First-principles data

* TiNbSi3Sb (Cmcm): r2SCAN mass density 5.89 g/cc, decomposition energy (negative if stable) 64 meV per atom, crystal binding energy relative to isolated atoms 5.08 eV/atom, N(EF) 0.33 per eV per atom